When SnHf4SiC2 (P-6m2) is calculated with r2SCAN, the shear modulus is 104 GPa, the Young's modulus E is 256 GPa, the Poisson ratio is 0.23, the ρ is 11.2 g/cm³, the bulk modulus is 159 GPa and the elastic anisotropy (universal index) is 0.09.
We ran r2SCAN on Heusler Pd2HfAl (Fm-3m) and found that its interband imaginary permittivity ε″ at 0.5 eV is 36, its interband imaginary permittivity ε″ at 0.75 eV is 28, its interband imaginary permittivity ε″ at 1 eV is 45, its interband imaginary permittivity ε″ at 1.25 eV is 26, its interband imaginary permittivity ε″ at 1.5 eV is 15 and its interband imaginary permittivity ε″ at 2 eV is 6.5.
When electrons as charge carriers in SnCuSeF (P4/nmm) is calculated with r²SCAN + spin-orbit coupling (remark: The undoped crystal's own electrons and holes change the coefficient by 10 μV/K or more up to 10¹⁸ per cm³ at 600 K and up to 10¹⁹ at 900 K, and the second set's often at heavier doping and lower temperature too. Those values hang on the gap, and on giving electrons and holes the same relaxation time. r2SCAN usually makes a gap too narrow. HSE06 gives these bands a gap of 1.23 eV), the Seebeck coefficient α for a doping density of 1e+18/cm³ at 300 K is -480 μV K⁻¹, the Seebeck coefficient α for a doping density of 1e+19/cm³ at 300 K is -286 μV K⁻¹, the Seebeck coefficient α for a doping density of 1e+20/cm³ at 300 K is -126 μV K⁻¹ and the Seebeck coefficient α for a doping density of 1e+21/cm³ at 300 K is -47 μV K⁻¹.
We ran MGGAC on MnFrBr3 (P63/mmc) (remark: not the ground state; doubtful) and found that its harmonic average of the effective mass of holes over crystal directions is 1.555 mₑ.
When Ho2LiRbO4 (Cmcm) is calculated with r²SCAN shifted to the HSE06 gap, the refractive index along the a axis at 589 nm is 1.89, the b-axis refractive index at 589 nm is 1.85 and the real part of the refractive index for E ∥ c at 589 nm is 1.87.
When electrons as charge carriers in Sn4GeTe4Se (R3m) is calculated with HSE06 + spin-orbit coupling, the Seebeck coefficient α for a doping density of 1e+18/cm³ at 900 K is -53 μV K⁻¹, the Seebeck coefficient α for a doping density of 1e+19/cm³ at 900 K is -138 μV K⁻¹ and the Seebeck coefficient α for a doping density of 1e+20/cm³ at 900 K is -213 μV K⁻¹.
We ran r²SCAN+U+rVV10 on Fe2NiCl8 (C2/m) and found that its main component Vzz of the EFG tensor at Ni is 1.28 ×10²¹ V/m², its (Vxx − Vyy)/Vzz at the Ni site is 0.15, its abs(CQ) for Ni is 5.02 MHz, its frequency of the uppermost Ni NQR line is 2.52 MHz, its main component Vzz of the EFG tensor at Fe is -4.89 ×10²¹ V/m² and its (Vxx − Vyy)/Vzz at the Fe site is 0.72.
We ran PET-OMAD-S (machine-learned potential) on IrRbS2 (R3m) and found that its volume is 21 Å³ per atom.
We ran r2SCAN on RuTa5 (C2/m) and found that its Ta 5d partial density of states at the Fermi level per eV per Ta atom is 0.60 and its Ru 4d partial density of states at the Fermi level per eV per Ru atom is 0.28.
We ran DD-r²SCANH with spin-orbit coupling on AsPSe3 (P21/c) and found that its DD-r2SCANH minimum direct gap minus fundamental gap is 0.16 eV.
When Cr2MnF8 (I-42m) is calculated with r²SCAN+U, the d ln μ/d ln V of the magnetic moment μ is 0.03 and the bulk modulus is 109 GPa.
We ran r2SCAN on Ni9FeV2 (P4/mmm) and found that its net spin moment is 0.5 μB per atom.
We ran r2SCAN on Pt4Ni5Fe2 (C2/m) and found that its spontaneous magnetization is 0.96 T and its spin polarization at EF is -58 %.
We ran r2SCAN on Ga2FeMn (Pmmm) and found that its formation energy is -0.2 eV/atom.
When Pa2Ac3N5S2 (I4/mmm) is calculated with r2SCAN, the average Bader volume of Ac is 24.0 Å3, the average Bader volume of Pa is 15.9 Å3, the average Bader volume of N is 15.7 Å3 and the average Bader volume of S is 29.6 Å3.
When hydrogen at an interstitial site (H(i)) in Ga4Y2Sr6O15 (C2) (growth conditions most conducive to defect formation) is calculated with r²SCAN with HSE06 band edges, the formation energy E_f of the defect with charge +1 for a Fermi level at the top of the valence band is -2.44 eV and the formation energy E_f of the defect with charge -1 for a Fermi level at the top of the valence band is 4.94 eV.